Calculated properties

- WTe3O12 (space group P2): r²SCAN electrons per atom (filled shells, W 5d) 3.0, band centre from the valence band top (filled shells, W 5d) -4.06 eV, electrons per atom (filled shells, Te 5s) 0.7, band centre from the valence band top (filled shells, Te 5s) -9.81 eV, electrons per atom (filled shells, Te 5p) 1.3, band centre from the valence band top (filled shells, Te 5p) -5.51 eV
- Tl4TeO5 (space group P-1, triclinic): r²SCAN electrons per atom (filled shells, Tl 6s) 1.6, band centre from the valence band top (filled shells, Tl 6s) -3.70 eV, electrons per atom (filled shells, Tl 6p) 0.8, band centre from the valence band top (filled shells, Tl 6p) -3.17 eV, electrons per atom (filled shells, Te 5s) 0.7, band centre from the valence band top (filled shells, Te 5s) -9.67 eV
- Y8SbP3Te4 (space group R-3m): r2SCAN+rVV10 electrons per atom (filled shells, Y 4d) 2.1, electrons per atom (filled shells, Sb 5s) 1.4, band centre from the Fermi level (filled shells, Sb 5s) -9.97 eV, electrons per atom (filled shells, Sb 5p) 3.8, band centre from the Fermi level (filled shells, Sb 5p) -2.98 eV, electrons per atom (filled shells, P 3p) 4.0
- C18H15CrNO3 (space group P-1, triclinic): r2SCAN+rVV10 electrons per atom (filled shells, C 2p) 2.7, band centre from the valence band top (filled shells, C 2p) -5.27 eV, electrons per atom (filled shells, O 2p) 4.5, band centre from the valence band top (filled shells, O 2p) -5.95 eV
- Heusler Ru2HfSn (space group Fm-3m): r²SCAN electrons per atom (filled shells, Ru 4d) 7.5, band centre from the Fermi level (filled shells, Ru 4d) -3.00 eV, electrons per atom (filled shells, Hf 5d) 2.9, band centre from the Fermi level (filled shells, Hf 5d) -3.52 eV, electrons per atom (filled shells, Sn 5s) 1.2, band centre from the Fermi level (filled shells, Sn 5s) -9.31 eV
- BaSr4In2 (space group R-3m, rhombohedral): r²SCAN electrons per atom (filled shells, Ba 5p) 6.0, band centre from the Fermi level (filled shells, Ba 5p) -14.57 eV, electrons per atom (filled shells, In 5s) 1.6, band centre from the Fermi level (filled shells, In 5s) -4.89 eV, electrons per atom (filled shells, In 5p) 3.9, band centre from the Fermi level (filled shells, In 5p) -0.79 eV
- RbHgAuSe2 (space group P2/c, monoclinic): r2SCAN+rVV10 electrons per atom (filled shells, Se 4p) 4.9, band centre from the valence band top (filled shells, Se 4p) -2.62 eV
- Sr2CaAg (space group Cmcm): r²SCAN electrons per atom (filled shells, Ag 4d) 9.9, band centre from the Fermi level (filled shells, Ag 4d) -5.01 eV
- Li4HfS4 (space group C2/m, monoclinic): r²SCAN electrons per atom (filled shells, Hf 5d) 2.6, electrons per atom (filled shells, S 3p) 5.1, band centre from the valence band top (filled shells, S 3p) -2.06 eV
- Y2Ni4GeP3 (space group P4mm): r²SCAN electrons per atom (filled shells, Y 4d) 2.3, band centre from the Fermi level (filled shells, Y 4d) -3.45 eV, electrons per atom (filled shells, Ni 3d) 8.9, band centre from the Fermi level (filled shells, Ni 3d) -2.39 eV, electrons per atom (filled shells, Ge 4s) 1.4, band centre from the Fermi level (filled shells, Ge 4s) -9.63 eV
- C16H22N2O4S (space group P1, triclinic): r2SCAN+rVV10 electrons per atom (filled shells, N 2p) 3.7, band centre from the valence band top (filled shells, N 2p) -4.75 eV, electrons per atom (filled shells, S 3p) 3.8, band centre from the valence band top (filled shells, S 3p) -3.84 eV
- CoAuGe2 (space group R-3m, rhombohedral): r²SCAN electrons per atom (filled shells, Co 3d) 7.9, band centre from the Fermi level (filled shells, Co 3d) -2.21 eV, electrons per atom (filled shells, Au 5d) 9.6, band centre from the Fermi level (filled shells, Au 5d) -4.34 eV, electrons per atom (filled shells, Ge 4s) 1.6, band centre from the Fermi level (filled shells, Ge 4s) -8.51 eV
- KBS4O14 (space group Cc, monoclinic): r²SCAN electrons per atom (filled shells, K 3p) 6.0, band centre from the valence band top (filled shells, K 3p) -9.84 eV, electrons per atom (filled shells, B 2p) 1.1, band centre from the valence band top (filled shells, B 2p) -7.45 eV, electrons per atom (filled shells, S 3p) 1.4, band centre from the valence band top (filled shells, S 3p) -6.41 eV
- LiCuPa2Se6 (space group P1, triclinic): r2SCAN+rVV10 electrons per atom (filled shells, Cu 3d) 9.7, band centre from the valence band top (filled shells, Cu 3d) -1.73 eV, electrons per atom (filled shells, Pa 6d) 2.8, electrons per atom (filled shells, Pa 5f) 1.7, band centre from the valence band top (filled shells, Pa 5f) -1.21 eV, electrons per atom (filled shells, Se 4p) 4.4
- Ba8PtAu4 (space group R-3m, rhombohedral): r²SCAN electrons per atom (filled shells, Ba 5p) 6.0, band centre from the Fermi level (filled shells, Ba 5p) -14.44 eV, electrons per atom (filled shells, Pt 5d) 9.6, band centre from the Fermi level (filled shells, Pt 5d) -2.84 eV, electrons per atom (filled shells, Au 5d) 9.8, band centre from the Fermi level (filled shells, Au 5d) -4.86 eV
- C3H6BiI2NS2 (space group C2/c, monoclinic): r2SCAN+rVV10 electrons per atom (filled shells, Bi 6p) 2.1, band centre from the valence band top (filled shells, Bi 6p) -2.83 eV, electrons per atom (filled shells, C 2p) 2.7, band centre from the valence band top (filled shells, C 2p) -5.19 eV, electrons per atom (filled shells, S 3p) 4.2, band centre from the valence band top (filled shells, S 3p) -1.97 eV
- LaRhCuP2 (space group I-4m2, tetragonal): r²SCAN electrons per atom (filled shells, Cu 3d) 9.7, band centre from the Fermi level (filled shells, Cu 3d) -3.59 eV, electrons per atom (filled shells, P 3p) 3.6, band centre from the Fermi level (filled shells, P 3p) -4.59 eV
- RbIn(SeO3)2 (space group Pnma, orthorhombic): r²SCAN electrons per atom (filled shells, Rb 4p) 6.0, band centre from the valence band top (filled shells, Rb 4p) -8.32 eV, electrons per atom (filled shells, In 5s) 0.5, band centre from the valence band top (filled shells, In 5s) -5.52 eV, electrons per atom (filled shells, In 5p) 0.8, band centre from the valence band top (filled shells, In 5p) -4.12 eV
- Mg3Ga2Sn (space group P4/mmm): r²SCAN electrons per atom (filled shells, Sn 5p) 3.2, band centre from the Fermi level (filled shells, Sn 5p) -3.29 eV
- KSb(NO3)F3 (space group Pbca, orthorhombic): r²SCAN electrons per atom (filled shells, K 3p) 6.0, band centre from the valence band top (filled shells, K 3p) -10.93 eV, electrons per atom (filled shells, Sb 5s) 1.7, band centre from the valence band top (filled shells, Sb 5s) -5.19 eV, electrons per atom (filled shells, Sb 5p) 1.2, band centre from the valence band top (filled shells, Sb 5p) -3.78 eV
- Na5AuO3 (space group C2/m, monoclinic): r²SCAN electrons per atom (filled shells, Au 5d) 9.4, band centre from the valence band top (filled shells, Au 5d) -3.17 eV, electrons per atom (filled shells, O 2p) 5.3, band centre from the valence band top (filled shells, O 2p) -1.32 eV
- LaTiSi2O7 (space group C2, monoclinic): r2SCAN+U electrons per atom (filled shells, Si 3p) 0.9, band centre from the valence band top (filled shells, Si 3p) -6.39 eV, electrons per atom (filled shells, O 2p) 5.0, band centre from the valence band top (filled shells, O 2p) -4.77 eV
- Pb2TiO4 (space group Pnma): r²SCAN electrons per atom (filled shells, Pb 6s) 1.9, band centre from the valence band top (filled shells, Pb 6s) -5.78 eV, electrons per atom (filled shells, Pb 6p) 0.9, band centre from the valence band top (filled shells, Pb 6p) -3.26 eV, electrons per atom (filled shells, Ti 3d) 2.1, band centre from the valence band top (filled shells, Ti 3d) -2.91 eV
- Rb2Te3 (space group Pnma, orthorhombic): r2SCAN+rVV10 electrons per atom (filled shells, Rb 4p) 6.0, band centre from the valence band top (filled shells, Rb 4p) -11.26 eV, electrons per atom (filled shells, Te 5s) 1.9, band centre from the valence band top (filled shells, Te 5s) -10.55 eV, electrons per atom (filled shells, Te 5p) 4.5, band centre from the valence band top (filled shells, Te 5p) -2.01 eV
- La12Co5Ge (space group Immm): r²SCAN electrons per atom (filled shells, La 5d) 2.3, band centre from the Fermi level (filled shells, La 5d) -1.58 eV, electrons per atom (filled shells, La 4f) 0.2, band centre from the Fermi level (filled shells, La 4f) -1.29 eV, electrons per atom (filled shells, Co 3d) 7.9, band centre from the Fermi level (filled shells, Co 3d) -1.73 eV
- RbAgHfSeS2 (space group P21/m, monoclinic): r2SCAN+rVV10 electrons per atom (filled shells, Rb 4p) 6.0, band centre from the valence band top (filled shells, Rb 4p) -10.87 eV, electrons per atom (filled shells, Ag 4d) 9.8, band centre from the valence band top (filled shells, Ag 4d) -4.01 eV, electrons per atom (filled shells, Hf 5d) 2.6, electrons per atom (filled shells, Se 4p) 4.7
- Sc3PtSn3 (space group C2/m, monoclinic): r²SCAN electrons per atom (filled shells, Sn 5p) 3.1, band centre from the Fermi level (filled shells, Sn 5p) -2.92 eV
- MgZnAl3 (space group P21/m, monoclinic): r²SCAN electrons per atom (filled shells, Zn 3d) 9.9, band centre from the Fermi level (filled shells, Zn 3d) -7.93 eV, electrons per atom (filled shells, Al 3p) 2.5, band centre from the Fermi level (filled shells, Al 3p) -3.92 eV
- Tl2Cu3RhF12 (space group C2/m, monoclinic): r2SCAN+U electrons per atom (filled shells, Tl 6s) 1.9, band centre from the valence band top (filled shells, Tl 6s) -2.79 eV, electrons per atom (filled shells, Tl 6p) 0.3, band centre from the valence band top (filled shells, Tl 6p) -3.43 eV, electrons per atom (filled shells, Cu 3d) 9.1, band centre from the valence band top (filled shells, Cu 3d) -3.31 eV
- Y3Ag4Ga4 (space group Immm, orthorhombic): r²SCAN electrons per atom (filled shells, Y 4d) 2.1, band centre from the Fermi level (filled shells, Y 4d) -2.26 eV, electrons per atom (filled shells, Ag 4d) 9.7, band centre from the Fermi level (filled shells, Ag 4d) -5.28 eV, electrons per atom (filled shells, Ga 4s) 1.2, band centre from the Fermi level (filled shells, Ga 4s) -6.61 eV
- Tl2AgI3 (space group R-3): r2SCAN+rVV10 electrons per atom (filled shells, Tl 6s) 1.9, band centre from the valence band top (filled shells, Tl 6s) -4.07 eV, electrons per atom (filled shells, Tl 6p) 1.0, electrons per atom (filled shells, Ag 4d) 9.9, band centre from the valence band top (filled shells, Ag 4d) -2.84 eV, electrons per atom (filled shells, I 5p) 5.3
- Ag3CrBr2F6 (space group P-1): r2SCAN+U electrons per atom (filled shells, Ag 4d) 9.7, band centre from the Fermi level (filled shells, Ag 4d) -2.37 eV, electrons per atom (filled shells, Cr 3d) 3.7, band centre from the Fermi level (filled shells, Cr 3d) -3.68 eV, electrons per atom (filled shells, Br 4p) 5.3, band centre from the Fermi level (filled shells, Br 4p) -2.53 eV